DFT results

r2SCAN run on orthorhombic WSrON2 in Pca21, #29 finished: phonon frequency ω of the mode with the highest Raman intensity = 271 cm-1, area % of the strongest Raman peak = 33, differential Raman cross section per unit volume of the strongest line = 26000 ×10⁻⁹ per cm per sr, total Raman efficiency S_tot = 78000 ×10⁻⁹ per cm per sr, average electronic contribution to the dielectric constant = 7.63
r2SCAN run on TaCoPd in Cmcm finished: wavelength of the dip in R(λ) = 440 nm, reflectance R(λ_dip) = 52 %
r2SCAN run on orthorhombic Au7Pt5Ba in Imm2, #44 finished: ħω_p = 4.01 eV, root mean square (RMS) electron velocity on the Fermi surface = 5.15 ×10⁵ m/s, electrical resistivity times electron MFP = 16.6 ×10⁻¹⁶ Ω m², minimum plasma energy ħω_p = 3.67 eV, maximum plasma energy ħω_p = 4.37 eV, best-axis ρλ = 13.5 ×10⁻¹⁶ Ω m²
r2SCAN run on PbGa2O4 in Ama2 finished: calculated band gap = 4.00 eV